{"compound": "HfNi4Au", "space_group": "F-43m", "method": "r²SCAN", "cell volume per atom [Å^3/atom]": 12.8}
{"compound": "Sr5LaMg6", "space_group": "Immm", "method": "r²SCAN", "real permittivity ε′ at 633 nm": -6.2, "imaginary part of the dielectric function at 633 nm": 12}